Simulation summary

crystal & symmetry & case & method & remark & result & experimental value \\
\hline
Zn$_{4}$CdSeTe$_{4}$ & R3m, rhombohedral & -1.2% biaxial strain in the (10-10) plane & r²SCAN & - & lowest optical phonon frequency at Γ (imaginary shown as negative) 25.15 cm⁻¹ & - \\
F-43m ZnSe(100) on Immm K2PtS2(011) & - & - & r2SCAN+rVV10 with HSE06 band edges & - & valence band offset (ZnSe relative to K$_{2}$PtS$_{2}$) 0.322 eV; conduction band offset (ZnSe relative to K$_{2}$PtS$_{2}$) 0.259 eV & - \\
Zr$_{2}$Se$_{3}$S$_{3}$ & Pm, monoclinic & - & r²SCAN & - & powder d$_{eff}$ 22.1 pm/V; largest second-harmonic generation d coefficient for all-parallel polarisations 52.6 pm/V; Miller's delta 0.067 pm/V & - \\
La2PdIn2 & C2/m & (110) surface, 11.2 Å film & r²SCAN & - & E$_{vac}$ − E$_{F}$ 2.9 eV & - \\
ThAg$_{3}$I$_{2}$Br$_{6}$ & C2/m, monoclinic & - & r2SCAN+rVV10 & - & worst-axis resistivity scaling figure of merit ρ$_{0}$ × λ 68.1 ×10⁻¹⁶ Ω m² & - \\
MnKC$_{4}$Sb & Immm, orthorhombic & - & r²SCAN & - & largest atomic magnetic moment 4.20 Bohr magnetons; magnetisation μ$_{0M}$ 0.00 T; abs(P(E$_{F}$)) 0.00 %; energy change from FM to the most stable non-FM ordering -190 meV per magnetic atom & - \\
Ga4V2O9 & C2/m & temperature: 300 & r2SCAN+U & - & four-phonon contribution to the total scattering rate of heat-carrying phonons at room temperature (BTE, r2SCAN+U) 4.3 %; Λ$_{50}$ (r2SCAN+U phonon BTE, 300 K) 93.7 nm & - \\
TiMnRhGe & F-43m & - & r²SCAN & - & Ti RMS displacement per axis at 298 K 0.059 Å; Mn RMS displacement per axis at 298 K 0.058 Å; Rh RMS displacement per axis at 298 K 0.057 Å; Ge RMS displacement per axis at 298 K 0.062 Å & - \\
Ir$_{4}$RhY$_{2}$Ge$_{3}$ & P$\bar{4}$m2, tetragonal & - & r²SCAN & metallic, and in good metals electrons carry most of the heat & B/G 3.32; speed of sound (longitudinal) 4.65 km s⁻¹; transverse wave speed c$_{T}$ 2.16 km s⁻¹; mean acoustic wave velocity 2.43 km s⁻¹; T$_{D}$ 277 K; amorphous limit of the lattice thermal conductivity 0.73 W/mK & - \\
Cs$_{3}$SbCl$_{2}$F$_{6}$ & C2/m, monoclinic & - & r²SCAN & - & formation energy from the elements -2.6 eV atom⁻¹ & - \\
Y$_{6}$Ge$_{2}$Te$_{3}$S & C2/m, monoclinic & (100) face, Y-terminated, with TeS beneath and, on the other side, Y-terminated, with GeTe beneath & r2SCAN+rVV10 & - & avg. surface energy γ$_{s}$ 0.83 J m-2; mean direction-averaged surface stress (tensile positive) 1.2 N/m & - \\
IrCrTe & Cmcm, orthorhombic & - & r2SCAN+D3(BJ) & - & lowest optical phonon frequency at Γ (imaginary shown as negative) 78.74 cm⁻¹ & - \\
beta-Ga2O3 & C2/m & Be on Ga's site next to C on O's site & r²SCAN & the host may rearrange around C_O(+2) & E$_{bind}$ (isolated defects minus complex) for Be$_{Ga}^{-}$ + C$_{O}^{2+}$ → (Be$_{Ga}$–C$_{O}$)$^{+}$ 1.01 eV & - \\
C$_{13}$H$_{9}$AuCl$_{3}$N & P$\bar{1}$, triclinic & - & r2SCAN+rVV10 & - & d$_{NN}$(H–C) 1.08 Å; d$_{NN}$(N–C) 1.36 Å; nearest-neighbour C–C distance 1.37 Å; d$_{NN}$(N–Au) 2.07 Å; d$_{NN}$(Au–Cl) 2.28 Å & - \\
KCeP4O12 & P21 & - & HSE06 & - & theoretical bandgap 4.9 eV & - \\
V6FeIr & Amm2 & - & r²SCAN & - & n(V 3d) per atom summed over filled states 4.0; barycentre of the filled part of the V 3d band referenced to the Fermi energy -1.77 eV; n(Fe 3d) per atom summed over filled states 6.8; barycentre of the filled part of the Fe 3d band referenced to the Fermi energy -2.46 eV; n(Ir 5d) per atom summed over filled states 7.8; barycentre of the filled part of the Ir 5d band referenced to the Fermi energy -4.28 eV & - \\
NiCoLaSi$_{2}$ & I$\bar{4}$m2, tetragonal & - & r²SCAN & - & C$_{11}$ 242 GPa; C$_{12}$ 59.5 GPa; C$_{13}$ 82.7 GPa; C$_{33}$ 166 GPa; C$_{44}$ 98.4 GPa; C$_{66}$ 81.5 GPa & - \\
V$_{2}$CrAg$_{2}$S$_{6}$ & C2/m, monoclinic & - & r²SCAN & - & n(S 3p) per atom summed over filled states 4.6; occupied S 3p band center relative to the valence band maximum -3.38 eV & - \\
Au$_{2}$PtF$_{6}$ & P2$_{1}$/c, monoclinic & - & r2SCAN+rVV10 & - & average Bader volume of Pt 12.2 Å^3; average Bader volume of Au 20.8 Å^3; average Bader volume of F 12.3 Å^3 & - \\
SiC & P4$_{2}$/mnm, tetragonal & - & HSE06 & - & theoretical lowest direct bandgap 3.83 eV; bandgap calculated with spin–orbit coupling (SOC) 2.96 eV & SiC (cubic, F-43m): smallest direct gap = 6.0 eV (300 K); SiC (phase not stated): band gap = 2.3 eV (298 K, one of two polymorphs) \\
film of orthorhombic BaCl$_{2}$ (001) on monoclinic Lu$_{2}$SiO$_{5}$ (11$\bar{1}$) & - & - & r2SCAN+rVV10 & - & work of separation W$_{sep}$ 0.82 J m-2; shortest interatomic distance across the interface 2.55 Å; interfacial dipole shift 0.02 eV & - \\
TmNd$_{3}$Na$_{4}$S$_{8}$ & R$\bar{3}$m, rhombohedral & - & r²SCAN & - & average electron effective mass 0.63 m0 & - \\
PtCu8Au2 & Immm & - & r²SCAN & - & D(E$_{F}$) 0.30 per eV per atom & - \\
ZrRb$_{2}$Cl$_{6}$ & R$\bar{3}$, rhombohedral & - & rVV10 & - & lowest optical phonon frequency at Γ (imaginary shown as negative) 18.57 cm⁻¹ & - \\
RbAsO$_{2}$ & Pbcm, orthorhombic & - & r2SCAN+SOC & - & SOC-induced valence-band spin splitting 0.00 meV; spin-splitting parameter α of the valence band 0.00 eV Å; conduction-band spin splitting Δ$_{c}$ 0.00 meV; spin-splitting coefficient α$_{CB}$ 0.00 eV Å & - \\
TeSe2O6 & R3 & - & r2SCAN+rVV10 & - & V/N 15 A^3/atom & - \\
UKRb$_{2}$Br$_{6}$ & C2/m, monoclinic & - & r2SCAN+U & - & VB1–VB2 splitting in the spin channel of the VBM 0.06 eV; absolute energy difference between the majority- and minority-spin VBMs 2.62 eV & - \\
Al$_{6}$GaBN$_{8}$ & P$\bar{4}$m2, tetragonal & +1% biaxial strain in the (001) plane & PBEsol & - & V/N 10 A^3/atom & - \\
Ca$_{2}$Si & P6$_{3}$/mmc, hexagonal & - & r²SCAN & - & electric field gradient V$_{zz}$ at Si 1.55 ×10²¹ V/m²; quadrupole asymmetry parameter for silicon 0.00 & - \\
C$_{16}$H$_{14}$ClNO & P2$_{1}$, monoclinic & - & r2SCAN+SOC & - & SOC-induced valence-band spin splitting 0.00 meV; conduction-band spin splitting Δ$_{c}$ 0.00 meV & - \\
Bi$_{2}$Sn$_{2}$Au$_{3}$ & C2/m, monoclinic & (110) face, 4.0 Å film & HISS & - & theoretical bandgap 0.0 eV & - \\
CeMg4N4 & C2/m & - & HSE06 & - & theoretical bandgap 2.2 eV & - \\